First-principles data

Q: What does GGA-PBEsol give for BaNbIr6Si4 (P6/mmm)?
A: The cell volume (Z = 1) is 194.3 Å³.